crystal	space group	system	theory	remark	result
4H-SiC	-	phosphorus-on-silicon substitution adjacent to a scandium-on-silicon substitution (P$_\text{Si}$–Sc$_\text{Si}$)	HSE	-	total magnetisation (charge state +1) 1 μ_B; total magnetisation (charge state 0) 0 μ_B
wurtzite GaN	P63mc	C on N's site next to a vacancy of Ga	HSE	C_N–v_Ga can rearrange into a lower defect	total magnetisation (charge state -3) 1 μ_B
AlN	-	beryllium-on-aluminum substitution adjacent to a scandium-on-aluminum substitution (Be$_\text{Al}$–Sc$_\text{Al}$)	HSE	-	total magnetisation (charge state +1) 2 μ_B; total magnetisation (charge state 0) 1 μ_B; total magnetisation (charge state -1) 0 μ_B
GaP	-	cadmium-on-gallium substitution adjacent to a gallium vacancy defect (Cd$_\text{Ga}$–v$_\text{Ga}$)	HSE	Cd_Ga–v_Ga can rearrange into a lower defect	total magnetisation (charge state -2) 0 μ_B; total magnetisation (charge state -3) 1 μ_B; total magnetisation (charge state -4) 0 μ_B
ZnO	-	aluminum-on-zinc substitution adjacent to a nitrogen-on-oxygen substitution (Al$_\text{Zn}$–N$_\text{O}$)	HSE	-	total magnetisation (charge state +1) 1 μ_B; total magnetisation (charge state 0) 0 μ_B